Computed values

When RhIr2Sn4 (R-3m) is calculated with DFT (r2SCAN), the position of the reflectivity dip is 440 nm and the R_min at the reflectivity dip is 43 %. We ran DFT (r2SCAN) on Ba2Mg2GeSi (P4mm) and found that its position of the reflectivity dip is 430 nm and its R_min at the reflectivity dip is 46 %. When Sr5Rh3 (P63/mcm) is calculated with DFT (r2SCAN), the position of the reflectivity dip is 560 nm and the R_min at the reflectivity dip is 45 %. We ran DFT (r2SCAN) on Ti2Pd2Au3 (C2/m) and found that its position of the reflectivity dip is 400 nm and its R_min at the reflectivity dip is 47 %. We ran DFT (r2SCAN) on Ca2Pd7Al12 (P-6) and found that its position of the reflectivity dip is 460 nm and its R_min at the reflectivity dip is 48 %. We ran DFT (r2SCAN) on ScTi2Ta (P4/mmm) and found that its position of the reflectivity dip is 410 nm and its R_min at the reflectivity dip is 46 %. When Y2MgZrN (P4/mmm) is calculated with DFT (r2SCAN), the position of the reflectivity dip is 620 nm and the R_min at the reflectivity dip is 43 %. We ran DFT (r2SCAN) on Sr2Ag3Zn (Fmmm) and found that its position of the reflectivity dip is 750 nm and its R_min at the reflectivity dip is 59 %. When Sc3RuRh2Si3 (Amm2) is calculated with DFT (r2SCAN), the position of the reflectivity dip is 500 nm and the R_min at the reflectivity dip is 43 %. We ran DFT (r2SCAN) on BaNiS2 (P4/nmm) and found that its position of the reflectivity dip is 550 nm and its R_min at the reflectivity dip is 16 %. We ran DFT (r2SCAN) on CuSbSe (P213) and found that its position of the reflectivity dip is 560 nm and its R_min at the reflectivity dip is 48 %. We ran DFT (r2SCAN) on BaCu2GaGe (P4/nmm) and found that its position of the reflectivity dip is 440 nm and its R_min at the reflectivity dip is 32 %. We ran DFT (r2SCAN) on Ba5Ga2Al3Sn (P-6m2) and found that its position of the reflectivity dip is 480 nm and its R_min at the reflectivity dip is 45 %. We ran DFT (r2SCAN) on Ca3Ni4Si4N3 (I4/mmm) and found that its position of the reflectivity dip is 410 nm and its R_min at the reflectivity dip is 28 %.